Computed values

vdW-DF gives Li4I3Br [Pm-3m, No. 221] (remark: doubtful: it includes the strain energy of another functional's geometry) a ΔE_mix vs. Fm-3m LiBr and Fm-3m LiI of 16.02 meV per atom.